Calculated properties

Within MACE-MPA-0 (machine-learned potential), tetragonal LuHfIn (space group P4/nmm, tetragonal) is found to have a volume of the unit cell (6 atoms) of 150.5 Å³ and a volume per atom of 25.08 Å³.

triclinic C8H6N2O2Se4 (space group P-1, triclinic) was studied in r2SCAN+D4, where its volume of the unit cell (Z = 1) equals 289.9 Å³.

Within r2SCAN, tetragonal Rb2K2OBr2 (space group I4/mmm, tetragonal) is found to have a volume of the unit cell (14 atoms) of 464.3 Å³.

Within r2SCAN, monoclinic LaTaN2O (space group P21/m, monoclinic) is found to have a volume of the unit cell (10 atoms) of 175.1 Å³.

cubic TlNiCl3 (space group Pm-3m, cubic) was studied in HSE06+D3, where its volume of the unit cell equals 111.6 Å³ and its number of formula units Z equals 1.

rhombohedral Li5ScS4 (space group R3m, rhombohedral) was studied in r2SCAN, where its volume of the unit cell (hexagonal axes, Z = 3) equals 512.4 Å³.

Within r2SCAN, tetragonal LaEr2S3F3 (space group P4/nmm, tetragonal) is found to have a volume of the unit cell of 302.4 Å³, a number of atoms in the cell of 18 and a volume per atom of 16.80 Å³.

Within PBEsol, CdZnSeTe (space group Pmm2) is found to have a volume of the unit cell of 112.0 Å³, a number of formula units Z of 1 and a volume per atom of 28.00 Å³.